DFT results

Task: estimate the r²SCAN+rVV10 result for MgGaBi₂ in P4/mmm.
Answer: states at the Fermi level 0.54 per eV per atom